Computed values

Compound & Symmetry & Functional & Permittivity at 633 nm (ε1) & Permittivity at 633 nm (ε2) \\
\hline
MgIn$_4$Sn$_4$ & I4/mmm, No. 139 & r2SCAN & -39 & 24 \\
MgNiGa$_2$ & Cmcm, No. 63 & r2SCAN & 0.48 & 16 \\
Ca2Pt5Si2 & P4/mmm & r2SCAN & -7.8 & 29 \\
Y$_4$NiCu$_3$ & Pm, No. 6 & r2SCAN & -5.9 & 15 \\
SrMgCu2Zn & Imm2 & r2SCAN & -15 & 11 \\
ZrPtAl$_2$ & Cmcm, No. 63 & r2SCAN & 2.9 & 24 \\
SrAu$_3$Sb & Cmcm, No. 63 & r2SCAN+rVV10 & -7.6 & 15 \\
Ba2CaAu4Ge3 & P-4m2 & r2SCAN & 3.3 & 21 \\